First-principles data

At the DFT-r2SCAN level, BaEuAu2 in Pmn21 shows a density of states at the Fermi level with spin-orbit coupling of 0.81 per eV per atom.
At the DFT-r2SCAN level, Bi₂IrZr₆ in P6̄2m shows a density of states at the Fermi level with spin-orbit coupling of 0.61 per eV per atom.
At the DFT-r2SCAN level, Sn₂Au₈Mg in Immm shows a density of states at the Fermi level with spin-orbit coupling of 0.29 per eV per atom.
According to DFT-r2SCAN, BiIn₃Pt₄Sr₂ in P4̄m2 has a density of states at the Fermi level with spin-orbit coupling of 0.40 per eV per atom.